When trigonal La2SbS (#164) is calculated with r²SCAN+rVV10, the lanthanum 5d density of states at the Fermi energy per eV per lanthanum atom is 0.61, the lanthanum 4f density of states at the Fermi energy per eV per lanthanum atom is 0.12, the antimony 5s density of states at the Fermi energy per eV per antimony atom is 0.002, the antimony 5p density of states at the Fermi energy per eV per antimony atom is 0.084 and the sulfur 3p density of states at the Fermi energy per eV per sulfur atom is 0.061. When rhombohedral ordered ScGa0.25Al0.75 (#166) is calculated with r2SCAN meta-GGA, the scandium 3d density of states at the Fermi energy per eV per scandium atom is 0.51, the gallium 4s density of states at the Fermi energy per eV per gallium atom is 0.031, the gallium 4p density of states at the Fermi energy per eV per gallium atom is 0.10 and the aluminum 3p density of states at the Fermi energy per eV per aluminum atom is 0.10. When Ti2Ni9Zn (P4/mmm) is calculated with r2SCAN meta-GGA, the titanium 3d density of states at the Fermi energy per eV per titanium atom is 0.24, the nickel 3d density of states at the Fermi energy per eV per nickel atom is 0.53 and the zinc 3d density of states at the Fermi energy per eV per zinc atom is 0.013. When monoclinic ordered La3AsTe1.5S0.5 (#12) is calculated with r²SCAN+rVV10, the sulfur 3p density of states at the Fermi energy per eV per sulfur atom is 0.038. We ran r2SCAN meta-GGA on LaY5Sc2 (Pbam) and found that its lanthanum 5d density of states at the Fermi energy per eV per lanthanum atom is 0.95, its lanthanum 4f density of states at the Fermi energy per eV per lanthanum atom is 0.11, its yttrium 4d density of states at the Fermi energy per eV per yttrium atom is 0.88 and its scandium 3d density of states at the Fermi energy per eV per scandium atom is 0.82. We ran r²SCAN+U on tetragonal IrNiO4 (#109) and found that its nickel 3d density of states at the Fermi energy per eV per nickel atom is 0.21, its iridium 5d density of states at the Fermi energy per eV per iridium atom is 0.78 and its oxygen 2p density of states at the Fermi energy per eV per oxygen atom is 0.29. When rhombohedral Mn4SrS8 (#166) is calculated with r2SCAN meta-GGA, the strontium 4d density of states at the Fermi energy per eV per strontium atom is 0.13, the manganese 3d density of states at the Fermi energy per eV per manganese atom is 0.60 and the sulfur 3p density of states at the Fermi energy per eV per sulfur atom is 0.38. When Sc3ZrFe8 (R3m) is calculated with r2SCAN meta-GGA, the scandium 3d density of states at the Fermi energy per eV per scandium atom is 0.19, the zirconium 4d density of states at the Fermi energy per eV per zirconium atom is 0.30 and the iron 3d density of states at the Fermi energy per eV per iron atom is 0.17. When Mo3Mn8Si8 (Pnma) is calculated with r2SCAN meta-GGA, the molybdenum 4d density of states at the Fermi energy per eV per molybdenum atom is 0.62, the manganese 3d density of states at the Fermi energy per eV per manganese atom is 0.48 and the silicon 3p density of states at the Fermi energy per eV per silicon atom is 0.092. We ran r2SCAN meta-GGA on La3Zn8 (Immm) and found that its lanthanum 5d density of states at the Fermi energy per eV per lanthanum atom is 1.56, its lanthanum 4f density of states at the Fermi energy per eV per lanthanum atom is 0.13 and its zinc 3d density of states at the Fermi energy per eV per zinc atom is 0.012. We ran r2SCAN meta-GGA on Nb3Ag (Cmmm) and found that its niobium 4d density of states at the Fermi energy per eV per niobium atom is 0.69 and its silver 4d density of states at the Fermi energy per eV per silver atom is 0.067. We ran r2SCAN meta-GGA on orthorhombic Sn4Y (#74) and found that its yttrium 4d density of states at the Fermi energy per eV per yttrium atom is 0.42, its tin 5s density of states at the Fermi energy per eV per tin atom is 0.069 and its tin 5p density of states at the Fermi energy per eV per tin atom is 0.31. We ran r2SCAN meta-GGA on tetragonal Bi2GaNi7As2 (#139) and found that its arsenic 4p density of states at the Fermi energy per eV per arsenic atom is 0.31. We ran r2SCAN meta-GGA on Ti4NbIr3 (Pmmm) and found that its titanium 3d density of states at the Fermi energy per eV per titanium atom is 0.51, its niobium 4d density of states at the Fermi energy per eV per niobium atom is 0.63 and its iridium 5d density of states at the Fermi energy per eV per iridium atom is 0.47. We ran r2SCAN meta-GGA on trigonal ordered Hf0.75Ti0.25As0.5P0.5 (#156) and found that its hafnium 5d density of states at the Fermi energy per eV per hafnium atom is 0.41, its titanium 3d density of states at the Fermi energy per eV per titanium atom is 0.71, its arsenic 4s density of states at the Fermi energy per eV per arsenic atom is 0.005, its arsenic 4p density of states at the Fermi energy per eV per arsenic atom is 0.042 and its phosphorus 3p density of states at the Fermi energy per eV per phosphorus atom is 0.029. When monoclinic Sn3GaRh2Ca2 (#8) is calculated with r2SCAN meta-GGA, the calcium 3d density of states at the Fermi energy per eV per calcium atom is 0.28, the rhodium 4d density of states at the Fermi energy per eV per rhodium atom is 0.43, the gallium 4s density of states at the Fermi energy per eV per gallium atom is 0.052, the gallium 4p density of states at the Fermi energy per eV per gallium atom is 0.33, the tin 5s density of states at the Fermi energy per eV per tin atom is 0.047 and the tin 5p density of states at the Fermi energy per eV per tin atom is 0.33. We ran r2SCAN meta-GGA on monoclinic Sc4PtSe2S (#10) and found that its platinum 5d density of states at the Fermi energy per eV per platinum atom is 0.11, its scandium 3d density of states at the Fermi energy per eV per scandium atom is 0.87, its selenium 4p density of states at the Fermi energy per eV per selenium atom is 0.080 and its sulfur 3p density of states at the Fermi energy per eV per sulfur atom is 0.042. We ran r2SCAN meta-GGA on monoclinic Al5GaAg6 (#12) and found that its silver 4d density of states at the Fermi energy per eV per silver atom is 0.058, its gallium 4s density of states at the Fermi energy per eV per gallium atom is 0.14, its gallium 4p density of states at the Fermi energy per eV per gallium atom is 0.29 and its aluminum 3p density of states at the Fermi energy per eV per aluminum atom is 0.28. When tetragonal Pt2Pd6Fe (#136) is calculated with r2SCAN meta-GGA, the iron 3d density of states at the Fermi energy per eV per iron atom is 0.26, the palladium 4d density of states at the Fermi energy per eV per palladium atom is 0.69 and the platinum 5d density of states at the Fermi energy per eV per platinum atom is 0.71. When orthorhombic Pd6ScGe (#38) is calculated with r2SCAN meta-GGA, the scandium 3d density of states at the Fermi energy per eV per scandium atom is 0.31, the palladium 4d density of states at the Fermi energy per eV per palladium atom is 0.27, the germanium 4s density of states at the Fermi energy per eV per germanium atom is 0.12 and the germanium 4p density of states at the Fermi energy per eV per germanium atom is 0.40. We ran r2SCAN meta-GGA on tetragonal Rh2TmSi2 (#139) and found that its thulium 5d density of states at the Fermi energy per eV per thulium atom is 0.64, its rhodium 4d density of states at the Fermi energy per eV per rhodium atom is 0.39 and its silicon 3p density of states at the Fermi energy per eV per silicon atom is 0.24. We ran r2SCAN meta-GGA on θ-Al2Cu and found that its copper 3d density of states at the Fermi energy per eV per copper atom is 0.091 and its aluminum 3p density of states at the Fermi energy per eV per aluminum atom is 0.27. When cubic AlNiFeSc (#216) is calculated with r2SCAN meta-GGA, the scandium 3d density of states at the Fermi energy per eV per scandium atom is 0.38, the iron 3d density of states at the Fermi energy per eV per iron atom is 0.93, the nickel 3d density of states at the Fermi energy per eV per nickel atom is 0.34 and the aluminum 3p density of states at the Fermi energy per eV per aluminum atom is 0.28. We ran r2SCAN meta-GGA on monoclinic Ga2Ag2Mg (#12) and found that its silver 4d density of states at the Fermi energy per eV per silver atom is 0.057, its gallium 4s density of states at the Fermi energy per eV per gallium atom is 0.098 and its gallium 4p density of states at the Fermi energy per eV per gallium atom is 0.45.